{"formula": "Ti5Ru6Sb", "sg": "Immm", "xc": "r²SCAN", "wavelength of the reflectance dip [nm]": 600, "reflectance at the local minimum of the reflection spectrum [%]": 55}
{"formula": "tetragonal MnMoTi2", "sg": "P4/mmm", "xc": "r²SCAN", "wavelength of the reflectance dip [nm]": 470, "reflectance at the local minimum of the reflection spectrum [%]": 50}
{"formula": "rhombohedral Pd2ScLa", "sg": "R-3m", "xc": "r²SCAN", "wavelength of the reflectance dip [nm]": 480, "reflectance at the local minimum of the reflection spectrum [%]": 40}
{"formula": "tetragonal ZnCu3Zr8", "sg": "P4/mmm", "xc": "r²SCAN", "wavelength of the reflectance dip [nm]": 610, "reflectance at the local minimum of the reflection spectrum [%]": 55}
{"formula": "tetragonal AgIr2Sc3", "sg": "P4/mmm", "xc": "r²SCAN", "wavelength of the reflectance dip [nm]": 400, "reflectance at the local minimum of the reflection spectrum [%]": 32}
{"formula": "Zr3TiC2Se2", "sg": "P3m1", "xc": "r²SCAN", "wavelength of the reflectance dip [nm]": 430, "reflectance at the local minimum of the reflection spectrum [%]": 31}
{"formula": "rhombohedral Sn2Cu2Mg2La", "sg": "R-3m", "xc": "r²SCAN", "wavelength of the reflectance dip [nm]": 630, "reflectance at the local minimum of the reflection spectrum [%]": 40}
{"formula": "orthorhombic Ag6La5Ba", "sg": "Cmmm", "xc": "r²SCAN", "wavelength of the reflectance dip [nm]": 630, "reflectance at the local minimum of the reflection spectrum [%]": 48}
{"formula": "orthorhombic Sn4Cu4Er3", "sg": "Immm", "xc": "r²SCAN", "wavelength of the reflectance dip [nm]": 600, "reflectance at the local minimum of the reflection spectrum [%]": 45}
{"formula": "trigonal La3N2Se", "sg": "P-3m1", "xc": "r²SCAN", "wavelength of the reflectance dip [nm]": 670, "reflectance at the local minimum of the reflection spectrum [%]": 9}
{"formula": "orthorhombic ZnPdSr", "sg": "Pnma", "xc": "r²SCAN", "wavelength of the reflectance dip [nm]": 720, "reflectance at the local minimum of the reflection spectrum [%]": 56}
{"formula": "cubic RhLa3Ca", "sg": "Pm-3m", "xc": "r²SCAN", "wavelength of the reflectance dip [nm]": 390, "reflectance at the local minimum of the reflection spectrum [%]": 38}